Calculated properties

crystal, symmetry, method, result
Ni4Au2Ag3, C2/m, PBEsol, volume of the unit cell 250.2 Å³; number of formula units Z 2
Zr2S4Br3Cl, P1, rVV10, unit cell volume (10 atoms) 259.4 Å³; volume per atom 25.94 Å³
AlGa3P2As2, Pm, r²SCAN, unit cell volume (8 atoms) 172.0 Å³; volume per atom 21.50 Å³
B19 IrW, -, HSE06, volume of the unit cell 58.86 Å³; number of formula units Z 2
PbSnSr2Si, Pm, HSE06, cell volume 157.7 Å³; number of formula units Z 1
fluorite-type LuH2, -, MACE-MPA-0 (machine-learned potential), unit cell volume 125.7 Å³; number of atoms in the cell 12
K2NO2I, Cm, r²SCAN, cell volume V 323.5 Å³; number of atoms in the cell 12
ordered Mg0.75Cd0.25, P6_3/mmc, PBE, volume of the conventional unit cell 175.1 Å³; number of atoms in the cell 8
OsSe2, Pa-3, vdW-DF-cx, cell volume (Z = 4) 212.2 Å³; volume per atom 17.68 Å³
Fe2O3, R-3c, PET-OMat-S (machine-learned potential), "unit-cell volume (hexagonal axes, Z = 6) 318.7 Å³"
AlGaAs2, R3m, r²SCAN, cell volume (hexagonal axes) 547.7 Å³; number of formula units Z 6; volume per atom 22.82 Å³
CoCuSnBi, P3m1, PET-OMat-S (machine-learned potential), unit-cell volume 76.80 Å³; number of atoms in the cell 4; volume per atom 19.20 Å³